First-principles data

ThNi2Ge2 [I4/mmm] / DFT (r2SCAN) / field gradient Vzz (Th) -4.02 ×10²¹ V/m² / field gradient's asymmetry (Th) 0.00 / quadrupole coupling size (Th) 302 MHz / highest NQR line (Th) 90.7 MHz / field gradient Vzz (Ni) 0.60 ×10²¹ V/m² / field gradient's asymmetry (Ni) 0.00
Li3PrAs2 [P-3m1] / DFT (r2SCAN) / field gradient Vzz (As) 0.80 ×10²¹ V/m² / field gradient's asymmetry (As) 0.00 / quadrupole coupling size (As) 6.04 MHz / highest NQR line (As) 3.02 MHz
Mg6CdIn [P-6m2] / DFT (r2SCAN) / field gradient Vzz (Cd) -0.82 ×10²¹ V/m² / field gradient's asymmetry (Cd) 0.00 / field gradient Vzz (In) -0.25 ×10²¹ V/m² / field gradient's asymmetry (In) 0.00 / quadrupole coupling size (In) 4.65 MHz / highest NQR line (In) 0.775 MHz
WPt2 [Cmcm] / DFT (r2SCAN) / field gradient Vzz (W) 11.0 ×10²¹ V/m² / field gradient's asymmetry (W) 0.94
Y3Ag3SbS8 [R-3m] / DFT (r2SCAN) / field gradient Vzz (Ag) 0.61 ×10²¹ V/m² / field gradient's asymmetry (Ag) 0.35 / field gradient Vzz (Y) 3.60 ×10²¹ V/m² / field gradient's asymmetry (Y) 0.05 / field gradient Vzz (Sb) -2.99 ×10²¹ V/m² / field gradient's asymmetry (Sb) 0.00
Fr2LiGaF6 [P-3m1] / DFT (r2SCAN) / field gradient Vzz (Fr) 9.99 ×10²¹ V/m² / field gradient's asymmetry (Fr) 0.00 / field gradient Vzz (Li) 0.105 ×10²¹ V/m² / field gradient's asymmetry (Li) 0.00 / quadrupole coupling size (Li) 0.102 MHz / highest NQR line (Li) 0.051 MHz
NiCrV4O12 [P1] / r2SCAN+U / field gradient Vzz (Ni) -3.07 ×10²¹ V/m² / field gradient's asymmetry (Ni) 0.12 / quadrupole coupling size (Ni) 12.0 MHz / highest NQR line (Ni) 6.03 MHz / field gradient Vzz (Cr) -4.57 ×10²¹ V/m² / field gradient's asymmetry (Cr) 0.16
Sc4MgCo3 [P4/mmm] / DFT (r2SCAN) / field gradient Vzz (Mg) -0.79 ×10²¹ V/m² / field gradient's asymmetry (Mg) 0.00 / quadrupole coupling size (Mg) 3.78 MHz / highest NQR line (Mg) 1.13 MHz
CaLaAl2 [Amm2] / DFT (r2SCAN) / field gradient Vzz (Ca) -0.52 ×10²¹ V/m² / field gradient's asymmetry (Ca) 0.94 / quadrupole coupling size (Ca) 0.514 MHz / highest NQR line (Ca) 0.100 MHz / field gradient Vzz (La) 1.31 ×10²¹ V/m² / field gradient's asymmetry (La) 0.41
PtZn2Al [Pmmn] / DFT (r2SCAN) / field gradient Vzz (Zn) -1.87 ×10²¹ V/m² / field gradient's asymmetry (Zn) 0.09 / quadrupole coupling size (Zn) 5.51 MHz / highest NQR line (Zn) 1.65 MHz / field gradient Vzz (Al) 1.12 ×10²¹ V/m² / field gradient's asymmetry (Al) 0.08
Cs2CrSe2S [C2/c] / r2SCAN+rVV10 / field gradient Vzz (Cs) 8.08 ×10²¹ V/m² / field gradient's asymmetry (Cs) 0.22 / quadrupole coupling size (Cs) 0.670 MHz / highest NQR line (Cs) 0.143 MHz / field gradient Vzz (Cr) -5.80 ×10²¹ V/m² / field gradient's asymmetry (Cr) 0.10